Computed values

crystalline Mo3Mg/a-ZrO2, with 7 O/nm² at the interface / r²SCAN (remark: a learned potential made the glass) / work function of the separated electrode: 4.290 eV / unrelaxed work of separation: 3.422 J m⁻²
crystalline Hf3TaN4/a-Al2O3, with 2 O/nm² at the interface / r²SCAN (remark: a learned potential made the glass) / work function of the separated electrode: 4.809 eV / unrelaxed work of separation: 3.951 J m⁻²
crystalline Ir3Al/a-Al2O3, with 7 O/nm² at the interface / r²SCAN (remark: a learned potential made the glass) / work function of the separated electrode: 5.256 eV / unrelaxed work of separation: 2.543 J m⁻²
largely disordered Pd3Ca/a-Al2O3, with 7 O/nm² at the interface / r²SCAN (remark: a learned potential made the glass) / work function of the separated electrode: 2.993 eV
Ni3Pt/a-HfO2 / r²SCAN (remark: a learned potential made the glass) / work function of the separated electrode: 4.52 eV / unrelaxed work of separation: 1.91 J m⁻²
AuTi/a-HfO2 / r²SCAN (remark: a learned potential made the glass) / work function of the separated electrode: 3.66 eV / unrelaxed work of separation: 2.90 J m⁻²
crystalline Nb3YN4 on amorphous ZrO2 with 7 O/nm² between them / r²SCAN (remark: a learned potential made the glass) / work function of the separated electrode: 4.603 eV
Pt3Mg/a-HfSiO4 / r²SCAN (remark: a learned potential made the glass) / work function of the separated electrode: 3.77 eV / unrelaxed work of separation: 1.44 J m⁻²
crystalline Hf3TiN4/a-HfO2, with 2 O/nm² at the interface / r²SCAN (remark: a learned potential made the glass) / work function of the separated electrode: 4.778 eV / unrelaxed work of separation: 4.417 J m⁻²
Ni3Nb/a-Al2O3 / r²SCAN (remark: a learned potential made the glass) / work function of the separated electrode: 4.269 eV / unrelaxed work of separation: 1.891 J m⁻²
crystalline Y/a-ZrO2, with 7 O/nm² at the interface / r²SCAN (remark: a learned potential made the glass) / work function of the separated electrode: 3.129 eV / unrelaxed work of separation: 4.393 J m⁻²